Simulation summary

sapphire (Al₂O₃), La-for-Al substitution by DFT (r2SCAN) → (+2/+1) thermodynamic transition level above the valence band edge -0.15 eV, (+1/0) thermodynamic transition level above the valence band edge 0.30 eV
ordered MgSe₀.₇₅S₀.₂₅ (space group No. 31), H interstitial defect by hybrid DFT (HSE06) → (+1/-1) thermodynamic transition level above the valence band edge 2.15 eV, (+1/-1) thermodynamic transition level below the conduction band edge 1.71 eV
4H-SiC (space group P63mc), B on Si's site next to a vacancy of Si by DFT (r2SCAN) (remark: B_Si–v_Si can rearrange into a lower defect) → (-1/-2) thermodynamic transition level above the valence band edge 1.38 eV, (-2/-3) thermodynamic transition level above the valence band edge 2.31 eV
Mg₄TiN₄ (space group No. 2), N monovacancy, Wyckoff position 2i (0.34, 0.32, 0.53) by DD-RSH-CAM → (+3/+2) thermodynamic transition level above the valence band edge 0.73 eV, (+3/+2) thermodynamic transition level below the conduction band edge 2.52 eV, (+2/+1) thermodynamic transition level above the valence band edge 1.54 eV, (+2/+1) thermodynamic transition level below the conduction band edge 1.71 eV, (+1/0) thermodynamic transition level above the valence band edge 3.00 eV, (+1/0) thermodynamic transition level below the conduction band edge 0.25 eV
CuHg₂BS₄ (space group No. 82), La-for-Hg substitution, Wyck. 2c, x/a = 0, y/b = 0.5, z/c = 0.25 by r²SCAN with HSE06 band edges → (+1/0) thermodynamic transition level above the valence band edge 1.25 eV, (+1/0) thermodynamic transition level below the conduction band edge 0.01 eV
BiSb₃Se₆ (space group No. 11), Sb monovacancy, reduced coordinates (0.59, 0.25, 0.64), position 2e by r²SCAN+rVV10 with HSE06 band edges → (+1/-3) thermodynamic transition level above the valence band edge 0.17 eV, (+1/-3) thermodynamic transition level below the conduction band edge 0.65 eV
cubic Y₂O₃, Si–vacancy defect pair (Si_Y–V_Y) by PBE0 (remark: the host may rearrange around Si_Y–v_Y(-4); Si_Y–v_Y(-4) may not be converged) → (-2/-4) thermodynamic transition level above the valence band edge 5.68 eV
molybdenite (MoS₂) (space group No. 194), Ta-for-Mo substitution by r²SCAN+rVV10 with HSE06 band edges (remark: The perfect crystal gains by a distortion that a defect or a carrier set off in another calculation, so it is probably unstable at 0 K, and these numbers are for the undistorted form) → (0/-1) thermodynamic transition level above the valence band edge 0.09 eV, (0/-1) thermodynamic transition level below the conduction band edge 1.35 eV
Ba₃Bi₂(PO₄)₄ (space group No. 15), Cl-for-O substitution, Wyckoff site 8f, x = 0.07, y = 0.09, z = 0.05 by r²SCAN with HSE06 band edges → (+1/0) thermodynamic transition level above the valence band edge 3.87 eV, (+1/0) thermodynamic transition level below the conduction band edge 1.66 eV
MgZnTeSe (space group R3m), Li on Mg's site by r²SCAN+rVV10 with HSE06 band edges → (0/-1) thermodynamic transition level above the valence band edge 0.11 eV, (0/-1) thermodynamic transition level below the conduction band edge 2.43 eV
αII-VO(PO₄), S-for-O substitution, Wyck. 2c, x/a = 0.25, y/b = 0.25, z/c = 0.75 by DD-RSH-CAM → (+1/0) thermodynamic transition level above the valence band edge 2.69 eV, (+1/0) thermodynamic transition level below the conduction band edge 2.06 eV
Mg₃Se₂S (space group No. 9), Tm-for-Mg substitution, position 4a, x/a = 0, y/b = 0.08, z/c = 0 by r²SCAN+rVV10 with HSE06 band edges (remark: further charges may be stable; 4f levels left out) → (+1/0) thermodynamic transition level above the valence band edge 3.28 eV, (+1/0) thermodynamic transition level below the conduction band edge 0.57 eV
ordered CdTe₀.₂₅Se₀.₇₅ (space group No. 160), Se monovacancy, position 3a, x/a = 0, y/b = 0, z/c = 0.56 by r²SCAN+rVV10 with HSE06 band edges (remark: further charges may be stable) → (+2/0) thermodynamic transition level above the valence band edge 0.46 eV, (+2/0) thermodynamic transition level below the conduction band edge 0.45 eV
ZrO₂ (space group No. 29), P interstitial defect by DD-RSH-CAM → (+5/+3) thermodynamic transition level above the valence band edge 3.36 eV, (+5/+3) thermodynamic transition level below the conduction band edge 3.08 eV, (+3/+1) thermodynamic transition level above the valence band edge 4.10 eV, (+3/+1) thermodynamic transition level below the conduction band edge 2.35 eV, (+1/-1) thermodynamic transition level above the valence band edge 4.62 eV, (+1/-1) thermodynamic transition level below the conduction band edge 1.82 eV
stannite Cu₂CdSiTe₄ (space group No. 121), Cd on the Cu site by r²SCAN+rVV10 with HSE06 band edges → (+1/0) thermodynamic transition level above the valence band edge 1.27 eV, (+1/0) thermodynamic transition level below the conduction band edge 0.02 eV
Sr4SeS3 (space group C2/m), Er on Sr's site, site 4i at 0.37 0 0.13 by r²SCAN+rVV10 with HSE06 band edges (remark: 4f levels left out) → (+1/0) thermodynamic transition level above the valence band edge 3.22 eV, (+1/0) thermodynamic transition level below the conduction band edge 0.05 eV
AgMg₂GaS₄ (space group No. 121), Mn-for-Mg substitution by DD-RSH-CAM → (+1/0) thermodynamic transition level above the valence band edge 0.09 eV, (+1/0) thermodynamic transition level below the conduction band edge 4.02 eV
corundum-type Mg₄Ta₂O₉, interstitial Ta by r²SCAN with HSE06 band edges (remark: further charges may be stable) → (+4/+3) thermodynamic transition level above the valence band edge 3.64 eV, (+4/+3) thermodynamic transition level below the conduction band edge 2.31 eV, (+3/+2) thermodynamic transition level above the valence band edge 4.03 eV, (+3/+2) thermodynamic transition level below the conduction band edge 1.92 eV
α-quartz SiO₂, C–Sn defect pair (C_Si–Sn_Si) by PBE0 (remark: the host may rearrange around C_Si–Sn_Si(-1); the host may rearrange around C_Si–Sn_Si(-2)) → (-1/-2) thermodynamic transition level above the valence band edge 6.27 eV
AgAlSiSe4 (space group I-4), Se vacancy by DD-RSH-CAM → (+2/0) thermodynamic transition level above the valence band edge 0.89 eV, (+2/0) thermodynamic transition level below the conduction band edge 2.56 eV, (0/-1) thermodynamic transition level above the valence band edge 2.11 eV, (0/-1) thermodynamic transition level below the conduction band edge 1.34 eV, (-1/-2) thermodynamic transition level above the valence band edge 2.78 eV, (-1/-2) thermodynamic transition level below the conduction band edge 0.67 eV
anatase (TiO₂), Ca-for-Ti substitution by r²SCAN with HSE06 band edges (remark: further charges may be stable) → (+2/-2) thermodynamic transition level above the valence band edge 0.97 eV, (+2/-2) thermodynamic transition level below the conduction band edge 2.67 eV
SrCuScSe₂S (space group No. 63), Mg-for-Cu substitution by hybrid DFT (HSE06) (remark: further charges may be stable) → (+1/0) thermodynamic transition level above the valence band edge 1.59 eV, (+1/0) thermodynamic transition level below the conduction band edge 0.03 eV
Y₃CuSiS₇ (space group No. 173), Mg-for-Cu substitution by r²SCAN with HSE06 band edges (remark: further charges may be stable) → (+1/0) thermodynamic transition level above the valence band edge 2.71 eV, (+1/0) thermodynamic transition level below the conduction band edge 0.04 eV
monoclinic NaSbS₂ (space group No. 15), interstitial Sb by hybrid DFT (HSE06) (remark: further charges may be stable) → (0/-1) thermodynamic transition level above the valence band edge 0.74 eV, (0/-1) thermodynamic transition level below the conduction band edge 0.84 eV